DFT results

1. La4Co3Zn (space group Pmm2): DFT-PBEsol conventional cell volume 177.3 Å³, number of atoms in the cell 8